First-principles data

KVCl3 [#194] was studied in MACE-MPA-0 (machine-learned potential) (remark: not the ground state), where its unit cell volume equals 254.4 Å³, its number of formula units Z equals 2 and its volume per atom equals 25.44 Å³.
haydeeite (Cu3Mg(OH)6Cl2) was studied in LAK, where its unit-cell volume equals 200.0 Å³, its number of atoms in the cell equals 18 and its volume per atom equals 11.11 Å³.
YNiSi3 [#65] was studied in r2SCAN+D4, where its volume of the conventional unit cell equals 321.8 Å³, its number of atoms in the cell equals 20 and its volume per atom equals 16.09 Å³.
Within r2SCAN, L12 Pd3Pb is found to have a volume of the conventional unit cell of 67.68 Å³ and a number of atoms in the cell of 4.
Within OFR2, Hf2Pd3Ag [P4mm] is found to have a unit cell volume (Z = 1) of 100.9 Å³.
AlGaSb2 [#115] was studied in MACE-MPA-0 (machine-learned potential), where its unit cell volume equals 119.4 Å³, its number of atoms in the cell equals 4 and its volume per atom equals 29.84 Å³.
Hf2Ni2GaBi [#115] was studied in r2SCAN, where its volume of the unit cell equals 109.0 Å³, its number of formula units Z equals 1 and its volume per atom equals 18.17 Å³.
Within PBEsol, Hf3TiSe8 [#65] is found to have a volume of the unit cell of 520.9 Å³ and a number of atoms in the cell of 24.
Ag2CO3 [P21/m] was studied in SevenNet-0 (machine-learned potential), where its unit-cell volume equals 162.4 Å³ and its number of formula units Z equals 2.
Mg8ZnCdO10 [#166] was studied in SevenNet-l3i5 (machine-learned potential), where its cell volume V (hexagonal axes) equals 604.4 Å³ and its number of atoms in the cell equals 60.
Within PET-MAD-S 1.6 (machine-learned potential), Ba2Ta2O7 [#74] is found to have a unit-cell volume (44 atoms) of 652.3 Å³.
Within r2SCAN, Ir4C [#221] is found to have a volume of the conventional unit cell of 66.07 Å³, a number of atoms in the cell of 5 and a volume per atom of 13.21 Å³.
Within HSE06, Y2U2S3 [#166] is found to have a unit cell volume (hexagonal axes) of 413.9 Å³ and a number of formula units Z of 3.
CrB-type NiB was studied in rVV10, where its volume of the conventional unit cell equals 65.52 Å³, its number of formula units Z equals 4 and its volume per atom equals 8.190 Å³.
La6ZnGaIn4 [#139] was studied in SevenNet-l3i5 (machine-learned potential), where its conventional cell volume (24 atoms) equals 709.2 Å³.
Mg6Rh5Ir [#71] was studied in r2SCAN, where its cell volume (Z = 2) equals 354.2 Å³.
La2PdGe2 [#12] was studied in PBEsol, where its unit cell volume equals 474.5 Å³ and its number of formula units Z equals 4.
Ba3In2O5Te [#123] was studied in r2SCAN, where its unit cell volume equals 217.8 Å³ and its number of atoms in the cell equals 11.
Within PBEsol, CuZn3 [#139] is found to have a volume of the conventional unit cell of 103.4 Å³ and a number of atoms in the cell of 8.
Within r2SCAN+rVV10, ScPSe2S2 [P-1] is found to have a unit cell volume of 284.2 Å³, a number of atoms in the cell of 12 and a volume per atom of 23.68 Å³.
Ag2In2Te3S [#5] was studied in r2SCAN, where its unit cell volume equals 502.9 Å³ and its number of formula units Z equals 2.
InAlAsSb [Pmm2] was studied in PBEsol, where its volume of the conventional unit cell (4 atoms) equals 113.3 Å³.
Within PET-OMat-S (machine-learned potential), Pt5NiGe3 [#38] is found to have a unit cell volume of 276.0 Å³, a number of formula units Z of 2 and a volume per atom of 15.33 Å³.
LiNbO3-type MgTiO3 was studied in r2SCAN, where its volume of the unit cell (hexagonal axes) equals 305.7 Å³, its number of formula units Z equals 6 and its volume per atom equals 10.19 Å³.
CdCO2I2 [#14] was studied in r2SCAN+rVV10, where its conventional cell volume (12 atoms) equals 311.9 Å³.
Within r2SCAN+SOC, PtAg [#164] is found to have a unit-cell volume of 64.26 Å³, a number of atoms in the cell of 4 and a volume per atom of 16.06 Å³.
Within r2SCAN, Mg3IrCu [#63] is found to have a conventional cell volume of 324.6 Å³ and a number of formula units Z of 4.
Within PBE, BaTa2O6 [#74] is found to have a cell volume V of 603.0 Å³, a number of formula units Z of 4 and a volume per atom of 16.75 Å³.
W2Co [#140] was studied in AM05, where its cell volume (Z = 4) equals 165.1 Å³.
Ag2HgSiTe4 [#121] was studied in PBEsol, where its unit-cell volume equals 489.2 Å³ and its number of atoms in the cell equals 16.
In3Ti2N5 [R3m] was studied in r2SCAN, where its unit cell volume (hexagonal axes, 60 atoms) equals 843.0 Å³.
WSn3S7Se [#156] was studied in rev-vdW-DF2, where its unit cell volume (12 atoms) equals 266.7 Å³.